| Formula | Space group | Method | Result |
|---|---|---|---|
| MgPSe2S | C2/m | HSE06+D3 | cell volume V 433.2 Å³; number of formula units Z 4 |
| Ca(ClO4)2 | I-4 | r2SCAN | cell volume V (22 atoms) 283.8 Å³ |
| Mn4CuAl4Ge | P4/m | r2SCAN | cell volume V (10 atoms) 136.9 Å³ |
| SiO2 | Cc | optB88-vdW | cell volume V 329.8 Å³; number of atoms in the cell 24; volume per atom 13.74 Å³ |
| DyPtP | P-6m2 | r2SCAN | cell volume V (3 atoms) 56.61 Å³ |
| α-GeSe | - | rev-vdW-DF2 | cell volume V 189.0 Å³; number of atoms in the cell 8 |
| 6R-TaSe2 | R3m | PBE+D3(BJ) | cell volume V (hexagonal axes, Z = 6) 376.9 Å³; volume per atom 20.94 Å³ |
| B20 CoSi | P213 | WC | cell volume V 84.68 Å³; number of atoms in the cell 8 |
| rhombohedral KO3I | - | PBEsol | cell volume V (hexagonal axes, Z = 3) 255.5 Å³ |
| HfZrRuRh | F-43m | MACE-MPA-0 (machine-learned potential) | cell volume V 280.7 Å³; number of atoms in the cell 16; volume per atom 17.54 Å³ |
| MnRh5Cu2 | I4/mmm | PET-OMat-S (machine-learned potential) | cell volume V 213.8 Å³; number of formula units Z 2 |
| fluorite-type PtSn2 | - | optB88-vdW | cell volume V (12 atoms) 292.8 Å³ |
| Sc3NiGa3Ge2 | P-62m | LDA | cell volume V (Z = 1) 143.0 Å³ |
| Zr3Te | I-4 | PET-OMAD-S (machine-learned potential) | cell volume V (32 atoms) 710.7 Å³ |
| V5FeRu2 | Cmmm | PET-OMat-S (machine-learned potential) | cell volume V (Z = 2) 209.4 Å³ |
| BaSr3O4 | Cmmm | rev-vdW-DF2 | cell volume V 291.1 Å³; number of formula units Z 2 |
| Y2O3 | R-3c | PBEsol | cell volume V (hexagonal axes, 30 atoms) 428.4 Å³ |
| Zr4V3CrGe4 | C2/m | r²SCAN+rVV10 | cell volume V (Z = 2) 397.2 Å³ |
| Co2TaSi2 | Fmmm | PET-OMat-S (machine-learned potential) | cell volume V (20 atoms) 255.3 Å³; volume per atom 12.77 Å³ |
| BaPbF6 | R-3m | PBEsol | cell volume V (hexagonal axes) 377.6 Å³; number of formula units Z 3; volume per atom 15.73 Å³ |
| Pb7Mn4O15 | Pc | r²SCAN+U | cell volume V 740.5 Å³; number of formula units Z 2 |
| CuSnO2 | P4/nmm | r²SCAN+D3(BJ) | cell volume V 112.7 Å³; number of formula units Z 2 |
| Sc5NiIr4 | P4/mmm | r2SCAN | cell volume V 164.1 Å³; number of atoms in the cell 10 |
| SrEu4Ag5 | P4/mmm | PBEsol | cell volume V 260.5 Å³; number of formula units Z 1 |
| CsNaPbF6 | P312 | PBEsol+D3 | cell volume V 188.5 Å³; number of formula units Z 1 |
| BaAuZn2Si | I4mm | MS2 | cell volume V 210.9 Å³; number of formula units Z 2; volume per atom 21.09 Å³ |
| Mg2Pt4Zn2B | I4/mmm | vdW-DF2 | cell volume V (Z = 2) 290.5 Å³ |
| EuAuSb | P63/mmc | r²SCAN+D4 | cell volume V (Z = 2) 158.9 Å³; volume per atom 26.49 Å³ |
| Hf2ZrS6 | C2/m | PET-OMAD-S+D3(BJ) (machine-learned potential) | cell volume V 365.6 Å³; number of atoms in the cell 18; volume per atom 20.31 Å³ |
| YGa3 | Pm-3m | LAK | cell volume V (4 atoms) 80.98 Å³; volume per atom 20.25 Å³ |
| CuMg4As3 | P-6m2 | PBEsol | cell volume V 168.4 Å³; number of atoms in the cell 8 |
| IrCo2AgAl4 | R-3m | MACE-MPA-0 (machine-learned potential) | cell volume V (hexagonal axes) 319.3 Å³; number of atoms in the cell 24 |